| crystal | space group | case | functional | result |
|---|---|---|---|---|
| Ti0.625Ir0.375O2 | Pbca | statistically disordered mixed crystal | r²SCAN | mean sizes of spin moments in atomic spheres (Ir) 0.19 μB |
| orthorhombic MgVO3 | Cmcm | Se_O defect (2-fold site), 1 out of 18 | optB88-vdW+U | net spin moment of the cell 6 μB; largest spin moment on one atom 1.107 μB |
| monoclinic Cd[B(OH)4]2·2H2O | P2/c | - | r2SCAN+rVV10 | formation energy -1.42 eV per atom |
| orthorhombic Y3GaTe6 | Cmc21 | - | r²SCAN | density 5.59 g/cm³; energy above competing phases 58 meV/atom; cohesive energy 4.20 eV/atom |